According to HSE06, Ag2 Ge1 Se1 Te2 (Cmc21, orthorhombic) has an atomic volume of 30 Å³ per atom.
According to r²SCAN, arsenopyrite-type RuSbS has a modulus of rigidity of 96.9 GPa, a Young modulus of 237 GPa, a Poisson's ratio of 0.22, a crystal density of 7.63 g/cm3, a bulk modulus of 143 GPa and a universal anisotropic index of 0.28. In the lab, it shows a density of 7.76 g/cm³ (arsenopyrite type, 298 K, X-ray density).
At the HSE06 level, Ga1 S4 Se4 Ti4 (F-43m, cubic) shows a calculated direct band gap of 1.20 eV.
At the r²SCAN level, SrCaPd (Pnma) shows a width of the hyperbolic region of 0.00 eV and an average interband ε₂ between 800 and 2500 nm of 33.
According to r2SCAN+rVV10, strontium bismuth antimonide (Sr10Bi3Sb3) (P-62m, hexagonal) has a bulk modulus B0 of 33 GPa.
According to r2SCAN+rVV10 with HSE06 band edges, the point defect Ti_Sn in titanium tin oxide (TiSnO3) (P21/m, monoclinic) has a number of unpaired spins in charge state +2 of 0.00, a number of unpaired spins in charge state +1 of 1, a number of unpaired spins in charge state -2 of 2 and a number of unpaired spins in charge state -3 of 3.
According to r2SCAN+rVV10, barium niobium cobalt arsenide (BaNb2Co2As4) (Pmna, orthorhombic) has an atomic volume of 22 Å³ per atom.
At the r²SCAN level, lithium zinc oxide (Li10Zn4O9) (P42/nmc, tetragonal) shows a hydrostatic pressure coefficient of the energy gap of 22.7 meV/GPa, a calculated V(dE_g/dV) of -2.40 eV, a calculated slope of the minimum direct gap vs. ln(V/V0) of -2.40 eV and a bulk modulus of 106 GPa.
According to r2SCAN+rVV10, Ag2 Hg1 Se4 Si1 (I-42m, tetragonal) has a crystal density of 6.21 g/cm3.
According to GGA-PBEsol, AsAlNP (P2221) has an atomic volume of 16 Å³ per atom.
At the r2SCAN with HSE06 band edges level, the point defect Pm_K in B10 H4 K4 O19 (C2/c, monoclinic) (on the 8f position with (x, y, z) = (0.22, 0.39, 0.35)) shows a ZPL for capture of a valence-band hole (initial charge state +1) of 4.04 eV, a lattice relaxation energy for hole capture by the +1 charge state of 1.54 eV, an average phonon energy for hole capture in charge state +1 of 99 meV, a classical energy barrier for hole capture by multiphonon emission at charge +1 of 1.02 eV, a PL peak position for radiative hole capture by the +1 charge state of 2.50 eV and a full width at half maximum of the emission band at 300 K for hole capture at charge +1 of 0.94 eV.
At the r2SCAN+rVV10 level, C13H14N2O3 (P21, monoclinic) shows an atomic volume of 9 Å³ per atom.
At the r²SCAN level, the (11-1) surface of BaMoO3(SeO3) (P21/c) (ending in O over BaOSe and O, from the bulk band edges) shows a surface ionisation energy of 6.5 eV.
According to r²SCAN, the Ag-Al compound Ag4Al3 (C2/m, monoclinic) has an atomic volume of 16 Å³ per atom.
At the r2SCAN + spin-orbit coupling level, B3 In1 O9 Sr3 (R-3, rhombohedral) shows a SOC-induced valence-band spin splitting of 0.00 meV, a linear-in-k valence-band spin-splitting parameter of 0.00 eV Å, a conduction-band spin splitting Δc of 0.00 meV and a spin-splitting strength α in the conduction band of 0.00 eV Å.
According to r2SCAN+U, Cs3 Mo4 O16 P3 (P1, triclinic) has an electron DOS effective mass of 5.6 m0, a Nc at 300 K of 3.3e+20 cm⁻³, a gap to the next-higher conduction band in the same spin channel of 0.04 eV, a ΔE from CBM to opposite-spin CBM of 1.16 eV, an effective mass of a hole (m*h) of 4.8 m0 and a density-of-states mass md* for holes of 3.6 m0.